Simulation summary

CrNiPd$_3$ (C2/c) by r2SCAN → states at the Fermi level 1.01 per eV per atom
Hf5Sb9 (P4/n) by r2SCAN → states at the Fermi level 0.36 per eV per atom
LiSi$_3$Sr$_2$ (Fddd) by r2SCAN → states at the Fermi level 0.080 per eV per atom
Cu$_2$Mg$_7$Ni$_2$ (C2/m) by r2SCAN → states at the Fermi level 0.41 per eV per atom
eta-CFe$_6$Mo$_6$ by r2SCAN → states at the Fermi level 0.72 per eV per atom
MoSnV$_2$ (P4/mmm) by r2SCAN → states at the Fermi level 0.59 per eV per atom
BiEuFO$_2$ (P2$_1$/m) by r2SCAN → states at the Fermi level 0.90 per eV per atom
CoPdTi (C2/m) by r2SCAN → states at the Fermi level 0.67 per eV per atom
Ca2Pt3Sn5 (Pnma) by r2SCAN → states at the Fermi level 0.26 per eV per atom
FeMn$_5$Rh$_6$ (Immm) by r2SCAN → states at the Fermi level 0.50 per eV per atom
Au$_6$MgMn (C2/m) by r2SCAN → states at the Fermi level 0.30 per eV per atom
Sr2InSn3 (Cm) by r2SCAN → states at the Fermi level 0.44 per eV per atom